Crystal; Space group; Case; Method; Remark; Result; measured
FeAlF5; Immm, no. 71; -; r2SCAN+U; has imaginary modes; "most imaginary phonon frequency -39 cm-1; highest phonon frequency 782 cm-1; highest longitudinal phonon frequency at gamma 782 cm-1"; -
HfTi2Ir5; Cmmm, no. 65; -; OFR2; -; formation energy -0.8 eV/atom; -
Sc2Ru5GeB2; P4/mbm, no. 127; -; DFT (r2SCAN); -; "electrons per atom (filled shells, Sc 3d) 1.7; band centre from the Fermi level (filled shells, Sc 3d) -2.20 eV; electrons per atom (filled shells, Ru 4d) 7.4; band centre from the Fermi level (filled shells, Ru 4d) -2.42 eV; electrons per atom (filled shells, Ge 4s) 1.3; band centre from the Fermi level (filled shells, Ge 4s) -9.58 eV"; -
SrZrF6; Cmme; (110) surface; DFT (r2SCAN); -; surface energy 0.5 J/m2; -
Na3AcS3; R-3, no. 148; -; r2SCAN+rVV10 shifted to the HSE06 gap; -; "refractive index at long wavelengths 1.98; electronic permittivity 3.93; refractive index at 589 nm 2.06; birefringence at long wavelengths 0.009; birefringence at 589 nm 0.009; Abbe number 18"; -
Nb4Mn; I4/m, no. 87; (001)-plane biaxial strain: +3%; r2SCAN+rVV10; -; "density of states within about 0.2 eV of the Fermi level 0.836 states/eV per atom; energy relative to the unstrained cell 23.60 meV/atom; mean in-plane stress, positive in tension 7.368 GPa"; -
ZrxTh1−xGe2 (x = 0.5); Cmcm, no. 63; random substitutional alloy; DFT (r2SCAN); -; volume 21 Å³/atom; -
CuMn2CrO6; P1; -; r2SCAN+U; -; "mean phonon frequency 379 cm-1; Debye temperature of the mean phonon frequency 727 K; widest phonon gap 15 cm-1; zero point energy 70.5 meV/atom; isochoric specific heat at 298 K 0.581 J/(g K)"; -
InTe; R3m; -; r2SCAN+rVV10; -; "energy above hull 0.0 meV/atom; cohesive energy 3.01 eV/atom; density 5.63 g/cm³; formation energy with spin-orbit coupling -0.434 eV/atom"; InTe (I4/mcm): density = 6.29 g/cm³ (298 K), formation enthalpy = -17.2 kcal/mol (298 K)
Hf3Cu4Ge2; P-62m, no. 189; -; DFT (r2SCAN); -; "plasma energy (a) 2.5 eV; plasma energy (c) 2.4 eV"; -
Bi2AsS2; C2/m, no. 12; -; AMSET without the carriers' screening of phonons (r2SCAN's bands fitted to HSE06's, with spin-orbit coupling); -; "share of polar phonons in the pure crystal's scattering of holes at 900 K 98 %; ratio of the best axis's peak power factor with holes at 900 K by AMSET to the worst axis's at that doping 18.4; peak power factor with holes at 900 K by AMSET along the best axis 9.4 μW/(cm K²); conductivity with 10¹⁹ holes per cm³ at 900 K by AMSET 151 S/cm; mobility with 10¹⁹ holes per cm³ at 900 K by AMSET 26 cm²/(V s)"; -
orthorhombic disilver sulfate; Fddd, no. 70; missing Ag atom (v_Ag), under the most favorable growth conditions for the defect; r2SCAN with HSE06 band edges; further charges may be stable; formation energy with Fermi level in mid gap -0.12 eV; -
HoBi(AsO4)2; I-4m2; -; DFT (r2SCAN); -; distance to the next valence band 1.19 eV; -
K5AuBr4; C2/m; -; r2SCAN+rVV10; -; hole mass (along b) 1.1 m_e; -
Mg13Ag3; P-6m2, no. 187; -; DFT (r2SCAN); -; "elastic constant (C11) 84.5 GPa; elastic constant (C12) 34.8 GPa; elastic constant (C13) 23.7 GPa; elastic constant (C33) 107 GPa; elastic constant (C44) 31.9 GPa"; -
Ca2Sb2O7; Imma; Sb on Ca's site, site 4a at 0 0 0; r2SCAN with HSE06 band edges; further charges may be stable; "transition level above valence band (+3/+1) 1.69 eV; transition level below conduction band (+3/+1) 2.10 eV"; -